Simulation summary

AlB2-type plutonium diboride (space group P6/mmm) by DFT-PBE => highest magnetic moment on any atom 3.96 μ_B, volume magnetization μ$_{0M}$ 0.00 T, absolute value of the spin polarization at E$_F$ 0.0 %, E(lowest non-FM order) − E(FM) -167 meV per magnetic atom
rhombohedral barium hexafluoronickelate(IV) (space group R$\bar{3}$), temperature: 300 by Boltzmann equation in PET-OMat, on a structure that the potential relaxed and DFT didn't => mean LTC at 300 K (phonon Boltzmann equation, machine-learned force field) 1.82 W/m-K, MLIP-BTE lattice thermal conductivity κ$_L$ in the best-conducting direction at 300 K 2.65 W/m-K, Boltzmann-transport lattice thermal conductivity κ$_l$ along the poorest-conducting direction at 300 K from a machine-learned force field 1.41 W/m-K, lattice thermal conductivity anisotropy ratio κ$_{max}$/κ$_{min}$ at 300 K (BTE, machine-learned potential) 1.88, κ$_L$,avg (300 K, isotopically pure, BTE, MLIP) 1.84 W/m-K, mode-averaged relative phonon linewidth ⟨Γ/ω⟩ (MLFF + BTE, 300 K) 3.1 %